Calculated properties

According to r2SCAN+rVV10, TiF [R-3m, rhombohedral] has a formation energy of -2.52 eV per atom.

As measured, MnSi (P213) has a formation enthalpy of -58.62 kJ/mol. According to r²SCAN, B20 MnSi [P213] has a formation energy of -0.33 eV per atom.

According to r²SCAN, Ta2RuPtSn2 [I-42d, tetragonal] has a formation energy of -0.47 eV per atom.

At the r²SCAN level, Ca3Hf2O7 [Cmc21] shows a formation energy of -3.56 eV per atom.

At the PET-OMat-S (machine-learned potential) level, Hf2Ir2Co2InPb [P-4m2] shows a formation energy of -0.33 eV per atom.

At the SOGGA11 level, ordered Sc2In0.5Al0.5 [P-6m2, hexagonal] shows a formation energy of -0.39 eV per atom.

According to r²SCAN, LaNiRhGaP [P4/nmm, tetragonal] has a formation energy of -0.98 eV per atom.

According to r²SCAN, Hf2ZnC [Cmcm, orthorhombic] has a formation energy of -0.69 eV per atom.

According to HSE, K2SrTc2O5F2 [I4/mmm, tetragonal] has a formation energy of -2.24 eV per atom.

At the optB88-vdW level, IrSbTe [Pmn2_1, orthorhombic] shows a formation energy of -0.22 eV per atom.

At the RPA@r2SCAN level, SrGeO3 [Pm-3m] shows a formation energy of -2.49 eV per atom.

At the r²SCAN level, CaMnSn [P4/nmm] shows a formation energy of -0.54 eV per atom.

At the r²SCAN level, the random-alloy phase of Y0.833Gd2.167GaO6 [Cmc2_1, orthorhombic] shows a formation energy of -3.38 eV per atom.

At the HSE level, Zr2Co2Cu [P4/mbm, tetragonal] (remark: doubtful: it includes the strain energy of another functional's geometry) shows a formation energy of 0.05 eV per atom.

According to r²SCAN, Eu2O2(CN2) [P-3m1] has a formation energy of -1.89 eV per atom.

At the r²SCAN level, ScGa3O6 [P21/m] shows a formation energy of -2.52 eV per atom.

When Ag2CrO4 (Pnma) is measured, the formation enthalpy is -732 kJ/mol (298 K). At the HSE level, Ag2CrO4 [Pnma] shows a formation energy of -0.90 eV per atom.

At the r²SCAN level, Mn4AuS8 [F-43m, cubic] shows a formation energy of -0.69 eV per atom.

In experiments on MgGeO3 (phase not stated), the formation enthalpy is -1208.3 kJ/mol (298 K). According to r2SCAN+D3(BJ), MgGeO3 [P4mm, tetragonal] has a formation energy of -2.13 eV per atom.

According to AM05, SrPdSb3 [I4mm, tetragonal] has a formation energy of -0.52 eV per atom.

At the HSE level, LuGaCO [R-3m, rhombohedral] shows a formation energy of -1.46 eV per atom.

According to vdW-DF3-opt2, Na2In2GeSe6 [Cc] has a formation energy of -0.65 eV per atom.

At the GGA-PBEsol level, GaAuBi2 [R3m, rhombohedral] shows a formation energy of 0.18 eV per atom.

According to GGA-PBEsol, Rh5CuAl6 [Cmmm, orthorhombic] has a formation energy of -0.93 eV per atom.